Computed values

r²SCAN predicts that Tm3SiC (space group Cmcm, #63) has a conventional cell volume (20 atoms) of 411.4 Å³.
HSE gives Sc4BiSe3 (space group Pmmm, #47) a conventional cell volume of 174.8 Å³, a number of formula units Z of 1 and a volume per atom of 21.85 Å³.
OFR2 predicts that TaIr (space group Pm-3m) has a conventional cell volume of 32.23 Å³ and a number of atoms in the cell of 2.
r²SCAN predicts that Cr3Al (space group Pm-3n, #223) has a conventional cell volume (Z = 2) of 94.28 Å³ and a volume per atom of 11.78 Å³.
r²SCAN+rVV10 gives V3Ni (space group Pm-3n, #223) a conventional cell volume of 98.84 Å³, a number of atoms in the cell of 8 and a volume per atom of 12.35 Å³.
r²SCAN predicts that SrAl3 (space group Cmcm, #63) has a conventional cell volume of 385.0 Å³, a number of atoms in the cell of 16 and a volume per atom of 24.06 Å³.
r²SCAN predicts that TaRhRu (space group P63/mmc, #194) has a conventional cell volume (Z = 2) of 90.23 Å³.
PBE+D3(BJ) predicts that NbWSeS3 (space group Cm, #8) has a conventional cell volume (Z = 4) of 444.0 Å³.